V2Cu3 (I4/mmm), on the lattice of V2Co3 by GGA-PBEsol → average DOS within approximately ±0.2 eV of the Fermi level 0.874 states/eV per atom